First-principles data

ordered In₀.₅Al₀.₅P in Cm, #8, element: P by r2SCAN, initial state alone -> mean initial-state E_B(P 2p3/2) 127.01 eV, range of initial-state P 2p3/2 binding energies across sites 0.11 eV